First-principles data

formula	space group	case	functional	remark	result
HfZr3As2P2	P3m1	-	r2SCAN meta-GGA	-	shortest Hf–P distance 2.57 Å; shortest Zr–P distance 2.59 Å; shortest Hf–As distance 2.76 Å; shortest Zr–As distance 2.79 Å
LaNaTe$_{2}$	P$\bar{3}$m1	-	PET-OMat-S (machine-learned potential)	-	VRH shear modulus G 12.95 GPa; modulus of elasticity (Hill average) 33.18 GPa; elastic stiffness coefficient c$_{11}$ 49.98 GPa; elastic stiffness coefficient c$_{12}$ 18.77 GPa; elastic stiffness coefficient c$_{13}$ 12.30 GPa; elastic stiffness coefficient c$_{33}$ 42.37 GPa
CaSrSb	I4/mmm	-	HSE06 hybrid DFT	-	high-frequency dielectric constant 10.9; optical index n 3.30; double refraction 0.104; normal-incidence reflectivity from ε$_{∞}$ 0.286; electronic polarizability α$_{e}$ 18.7 Å³ per formula unit
Ge$_{2}$BiGaTe$_{5}$	Cm	-	DFT (PBEsol)	doubtful: the gap is so narrow that the bands may be crossed or inverted	computed minimum direct band gap 0.333 eV
cubic antiperovskite Sr$_{3}$GeO	-	-	r2SCAN meta-GGA	-	lowest zone-center optical phonon frequency (negative if imaginary) 70.16 1/cm
U$_{2}$YCs$_{3}$Te$_{6}$	C2/m	-	r²SCAN+rVV10	-	mean Cs Bader volume 40.5 Å³; mean Y Bader volume 17.0 Å³; mean U Bader volume 24.9 Å³; mean Te Bader volume 49.8 Å³
Co2FeSi	Fm-3m	at 600 K	r2SCAN meta-GGA	-	force from third-order IFCs as % of that from second-order IFCs at classical thermal displacements 19; percent of heat-carrying phonon scattering due to four-phonon processes 16; tunnelling contribution as a percentage of thermal conductivity 2
MgPt2	I41/amd	-	r2SCAN meta-GGA	metallic, and in good metals electrons carry most of the heat	Pugh ratio (K/G) 2.41; v$_{l}$ 4.32 km/s; sound velocity v$_{T}$ (shear mode) 2.23 km/s; v$_{m}$ 2.50 km/s; T$_{Debye}$ 299 K; minimum lattice thermal conductivity κ$_{min}$ 0.79 W/mK
Ba3Ti2VO8	P-3m1	-	r²SCAN+U	-	shear modulus 48.5 GPa; modulus of elasticity 124 GPa; ν 0.27; volumetric mass density 5.24 g/cm^3; bulk modulus under hydrostatic loading 89.2 GPa; elastic anisotropy index Aᵁ 0.33
Sc$_{8}$Si$_{3}$Te$_{4}$Se	R$\bar{3}$m	Mo$_{Sc}$ (next to 3 Si and 3 Te), 1 in 16	HSE06 hybrid DFT	-	substitution energy 3.19 eV
FeSr$_{2}$N$_{2}$	P$\bar{1}$	-	r2SCAN meta-GGA	-	m$_{h}$* (5° from b) 1.7 m₀; m$_{h}$* (17° from a) 6.2 m₀; effective mass of holes at 2° to the ab-plane normal 30 m₀
cubic Laves phase Al$_{2}$Gd	-	-	r2SCAN meta-GGA	-	ε″ (interband, 3 eV) 17; ε″ (interband, 5 eV) 8.5
TmCo₂Ge₂	#139	-	DFT (PBEsol)	4f levels left out	computed E$_{gap}$ 0.00 eV
InFe$_{8}$Ti$_{3}$	R3m	-	r2SCAN meta-GGA	-	ρλ figure of merit along the worst transport axis 23.4 ×10⁻¹⁶ Ω m²; current spin polarisation P 34 %
largely disordered PtTl–amorphous ZrO$_{2}$ interface, with 2 interfacial O atoms per nm²	-	-	r2SCAN meta-GGA	a learned potential made the glass; this method failed its lab check	EWF 5.162 eV
Al$_{3}$VNb$_{12}$	Pmmm	-	r²SCAN+SOC	-	magnetic anisotropy constant K 0.017 MJ/m³
InNiSc$_{2}$	P4/mmm	-	r2SCAN meta-GGA	-	ε″ (interband, 0.5 eV) 42; ε″ (interband, 0.75 eV) 29; ε″ (interband, 1 eV) 15; ε″ (interband, 1.25 eV) 12; ε″ (interband, 1.5 eV) 13; ε″ (interband, 2 eV) 13
Th$_{2}$YP$_{3}$	Immm	-	r2SCAN meta-GGA	-	electron occupation of the 4d subshell per yttrium atom 1.9; electron occupation of the 6d subshell per thorium atom 2.7; electron occupation of the 5f subshell per thorium atom 0.5; occupied Th 5f band centre relative to E$_{F}$ -2.21 eV; electron occupation of the 3p subshell per phosphorus atom 3.8; occupied P 3p band centre relative to E$_{F}$ -3.16 eV
EuIn₂As₂	#194	-	r²SCAN+rVV10	-	cohesive energy 3.56 eV/atom
C$_{26}$H$_{16}$N$_{4}$O$_{4}$	P$\bar{1}$	-	r²SCAN+SOC	-	VB spin splitting 0.00 meV; valence-band linear Rashba/Dresselhaus spin-splitting coefficient 0.00 eV Å; conduction-band spin splitting 0.00 meV; spin-splitting strength α in the conduction band 0.00 eV Å
C7H5NO5Pb	P21/c	-	r²SCAN+rVV10	-	C$_{46}$ 2.1 GPa
TlBr2I	P63/mmc	-	DFT (PBEsol)	-	reciprocal of the direction-averaged inverse hole effective mass 1.788 m₀; elastic stiffness coefficient c$_{11}$ 10.18 GPa; elastic stiffness coefficient c$_{12}$ 9.13 GPa; elastic stiffness coefficient c$_{13}$ 13.10 GPa; elastic stiffness coefficient c$_{33}$ 25.67 GPa
Sb4TeSe3Cl4	P3m1	-	r²SCAN+D3(BJ)	-	enthalpy of formation -0.59 eV/atom
Pt$_{2}$Ni$_{5}$Sb	Fmmm	-	r2SCAN meta-GGA	-	enthalpy of formation -0.09 eV/atom
PtCu$_{2}$Y$_{2}$Sr$_{2}$BaO$_{10}$	Cm	-	r²SCAN+U	-	maximum local magnetic moment 0.64 Bohr magnetons; saturation magnetization 0.00 T; ferromagnetic stabilization energy relative to the lowest competing magnetic order -3 meV per magnetic atom
AgIn2Ga	Amm2	-	r2SCAN meta-GGA	-	EFG tensor eigenvalue V$_{zz}$ for Ag 3.68 ×10²¹ V/m²; asymmetry parameter of the electric field gradient at Ag 0.37; EFG tensor eigenvalue V$_{zz}$ for Ga 3.29 ×10²¹ V/m²; asymmetry parameter of the electric field gradient at Ga 0.03; modulus of the gallium nuclear quadrupole coupling e²Qq/h 13.6 MHz; highest Ga NQR frequency 6.81 MHz
Fe$_{2}$ZnCl$_{8}$	C2/m	-	r²SCAN+U+rVV10 shifted to the HSE06 gap	-	refractive index at 589 nm for light polarized along b 1.84; index of refraction along c at a wavelength of 589 nm 1.97; refractive index at 589 nm normal to the bc plane 2.02
U$_{2}$PaK$_{2}$S$_{6}$	C2/m	-	r²SCAN+rVV10	-	cell volume per atom 28.9 Å³ per atom
K2PdCl4	P4/mmm	electrons	HSE06+SOC	-	Seebeck coefficient at 900 K and a carrier concentration of 1e+18 cm⁻³ -692 μV/K; Seebeck coefficient at 900 K and a carrier concentration of 1e+19 cm⁻³ -494 μV/K; Seebeck coefficient at 900 K and a carrier concentration of 1e+20 cm⁻³ -298 μV/K; Seebeck coefficient at 900 K and a carrier concentration of 1e+21 cm⁻³ -114 μV/K
WMnCuO$_{6}$	P4$_{2}$nm	-	r²SCAN+U	-	average Bader charge of Cu 1.33 e; average Bader charge of Mn 2.06 e; average Bader charge of W 3.21 e; average Bader charge of O -1.10 e
TiCa$_{2}$O$_{4}$	Pnma	-	r2SCAN meta-GGA	-	C$_{11}$ 118 GPa; C$_{12}$ 58.3 GPa; C$_{13}$ 64.3 GPa; C$_{22}$ 144 GPa; C$_{23}$ 66.3 GPa; C$_{33}$ 196 GPa
Au$_{3}$RhZr$_{2}$	P4mm	-	r2SCAN meta-GGA	metallic, and in good metals electrons carry most of the heat	Pugh ratio (K/G) 4.75; v$_{l}$ 4.02 km/s; sound velocity v$_{T}$ (shear mode) 1.63 km/s; v$_{m}$ 1.85 km/s; T$_{Debye}$ 209 K; minimum lattice thermal conductivity κ$_{min}$ 0.59 W/mK